{"compound": "V6CuAl5", "space_group": "Immm", "method": "DFT-r2SCAN", "bulk modulus [GPa]": 123}
{"compound": "In5RhNd", "space_group": "P4/mmm", "system": "neutral vacant Nd site, under neodymium-rich conditions", "method": "DFT-r2SCAN", "formation energy [eV]": 2.68}
{"compound": "V2Pt3Zn", "space_group": "P4/mmm", "system": "+1.6% biaxial strain in the (110) plane", "method": "PET-OMat-S (machine-learned potential)", "volume [Å³ per atom]": 14.6}
{"compound": "Mo3B2", "space_group": "P4/mbm", "system": "(100) slab, Mo termination above B", "method": "DFT-r2SCAN", "work function [eV]": 4.45}
{"compound": "Ba3In2O6", "space_group": "I4/mmm", "system": "holes", "method": "HSE06+SOC", "Seebeck coefficient at 900 K (doping 1e+18 per cm³) [μV/K]": 683, "Seebeck coefficient at 900 K (doping 1e+19 per cm³) [μV/K]": 485, "Seebeck coefficient at 900 K (doping 1e+20 per cm³) [μV/K]": 288, "Seebeck coefficient at 900 K (doping 1e+21 per cm³) [μV/K]": 104}
{"compound": "Hg2CdMgSe4", "space_group": "P3m1", "method": "PET-OMAD-S+D3(BJ) (machine-learned potential)", "lowest optical phonon at the zone centre (negative if imaginary) [cm⁻¹]": 13.22}
{"compound": "TlAuAg2Mg2Sc2", "space_group": "P-4m2", "method": "DFT-r2SCAN", "absorption of a small sphere in water (400 to 700 nm) [μm²/μm³]": 20, "absorption of a small sphere in water (700 to 1350 nm) [μm²/μm³]": 6.1}
{"compound": "PtYAs", "space_group": "P63/mmc", "system": "n-type carriers", "method": "r2SCAN+SOC", "remark": "The undoped crystal's own electrons and holes change the coefficient by 10 μV/K or more up to 10²¹ per cm³ at 300 K, up to 10²¹ at 600 K and up to 10²¹ at 900 K, and the second set's often at heavier doping and lower temperature too. Those values hang on the overlap, and on giving electrons and holes the same relaxation time. r2SCAN can close a real gap", "Seebeck coefficient at 600 K (doping 1e+18 per cm³) [μV/K]": -13, "Seebeck coefficient at 600 K (doping 1e+19 per cm³) [μV/K]": -13, "Seebeck coefficient at 600 K (doping 1e+20 per cm³) [μV/K]": -13, "Seebeck coefficient at 600 K (doping 1e+21 per cm³) [μV/K]": -8}
{"compound": "Pt2MoSi3", "space_group": "Pmc21", "system": "substitutional Cu impurity at the Pt site (10-fold site), on 1 of 8 sublattice sites", "method": "DFT-PBEsol", "substitution energy [eV]": 1.49}
{"compound": "OsBa3LiO6", "space_group": "R-3c", "method": "DFT-r2SCAN", "energy above hull [meV/atom]": 0.0, "cohesive energy [eV/atom]": 5.38, "density [g/cm³]": 6.81, "formation energy with spin-orbit coupling [eV/atom]": -2.393}
{"compound": "Sn2BaTe3", "space_group": "P-3m1", "method": "r2SCAN+rVV10", "gap slope with pressure [meV/GPa]": -40.0, "computed gap slope with log volume [eV]": 1.62, "computed least direct gap slope with log volume [eV]": 1.62, "hydrostatic bulk modulus [GPa]": 40.4}
{"compound": "LaIrAs", "space_group": "I41md", "method": "PBEsol+SOC", "electron phonon coupling lambda": 0.84, "three lowest branches share of lambda [%]": 36, "superconducting temperature [K]": 4.4, "superconducting temperature anisotropic [K]": 4.5, "superconducting temperature by McMillan's formula [K]": 4.6, "superconducting temperature by Allen and Dynes formula [K]": 4.8, "experimental value": "electron–phonon coupling constant = 0.58, superconducting temperature = 3.1 K"}
{"compound": "Y3Ca2Se6", "space_group": "C2/m", "method": "r2SCAN+rVV10", "states at the Fermi level per eV per atom of its element (Ca 3d)": 0.23, "states at the Fermi level per eV per atom of its element (Y 4d)": 0.60, "states at the Fermi level per eV per atom of its element (Se 4p)": 0.040}
{"compound": "Y3Sc2InN6", "space_group": "P2/m", "method": "DFT-PBEsol", "longitudinal speed of sound in a polycrystal [km/s]": 7.616, "transverse speed of sound in a polycrystal [km/s]": 4.546, "elastic Debye temperature [K]": 636.0}
{"compound": "K4WO5", "space_group": "I4", "method": "HSE06+BSE", "binding energy of the lowest direct exciton [eV]": 1.612, "energy of the lowest bright exciton [eV]": 3.696, "refractive index at 589 nm with excitons": 1.825}
{"compound": "BeAlB", "space_group": "F-43m", "method": "HISS", "volume [Å³ per atom]": 10.0}
{"compound": "ZB GaAs", "system": "O–vacancy defect pair (O_As–Va_As)", "method": "DFT-HSE06", "remark": "O_As–v_As(-2) can rearrange into a lower defect; the host may rearrange around O_As–v_As(-2); O_As–v_As can rearrange into a lower defect", "metastable transition level above valence band (-1/-2) [eV]": 1.12, "metastable transition level below conduction band (-1/-2) [eV]": 0.23}
{"compound": "Fe4Nd2Ba2O11", "space_group": "Cmmm", "method": "r2SCAN+U", "formation energy [eV per atom]": -2.60}
{"compound": "PtTl2Br2Cl4", "space_group": "I4/mmm", "method": "r2SCAN+rVV10", "rms displacement at 298 K (Tl, c) [Å]": 0.213, "rms displacement at 298 K (Tl, perpendicular to c) [Å]": 0.183, "rms displacement at 298 K (Pt, c) [Å]": 0.110, "rms displacement at 298 K (Pt, perpendicular to c) [Å]": 0.109, "rms displacement at 298 K (Br, c) [Å]": 0.116, "rms displacement at 298 K (Br, perpendicular to c) [Å]": 0.170}
{"compound": "HgCd7Te8", "space_group": "F-43m", "system": "interstitial Te, in the growth that favours it most", "method": "r2SCAN+rVV10 with HSE06 band edges", "formation energy with Fermi level at valence band top (charge +2) [eV]": 1.23, "formation energy with Fermi level at valence band top (charge +1) [eV]": 1.43, "formation energy with Fermi level at valence band top (charge 0) [eV]": 1.73}
{"compound": "Sc2Nb4Sn3C3", "space_group": "C2/c", "system": "119Sn Mössbauer spectrum", "method": "DFT-r2SCAN", "mean isomer shift against CaSnO3 or SnO2 [mm/s]": 2.03}
{"compound": "CeO2(110)–Sb(0001) interface", "method": "r2SCAN+rVV10", "spacing [Å]": 3.10}
{"compound": "Nb2C", "space_group": "Pnma", "method": "DFT-r2SCAN", "rms displacement along one axis at 298 K (Nb) [Å]": 0.052, "rms displacement along one axis at 298 K (C) [Å]": 0.061}
{"compound": "RhRu", "space_group": "P4/mmm", "method": "PET-OMAD-S (machine-learned potential)", "transverse speed of sound in a polycrystal [km/s]": 3.986, "elastic Debye temperature [K]": 553.1}